Compound & Space group & Functional & Result \\
\hline
CdPd$_{5}$As & P4/mmm & r²SCAN & energy above the convex hull 0.0 meV per atom; E$_{coh}$ per atom 3.91 eV atom⁻¹; DOS at E$_{F}$ 0.29 per eV per atom; γ$_{band}$ 4.83 mJ/(mol K²); density ρ 10.57 g/cc \\
TlTi2(PO4)3 & R-3c & r²SCAN & heat capacity at constant volume (50 K) 56 J/(mol K); heat capacity at constant volume (100 K) 126 J/(mol K); heat capacity at constant volume (200 K) 232 J/(mol K); heat capacity at constant volume (298 K) 297 J/(mol K); heat capacity at constant volume (600 K) 389 J/(mol K); heat capacity at constant volume (1000 K) 425 J/(mol K) \\